DFT results

crystal; theory; ΔEv (Ag2BaSnSe4 relative to ScAlN2) [eV]; ΔEc (Ag2BaSnSe4 relative to ScAlN2) [eV]
I222 Ag2BaSnSe4(001) on Pmc21 ScAlN2(110) [wurtzite (10-10)]; r²SCAN+rVV10 with HSE06 band edges; 1.40; -1.94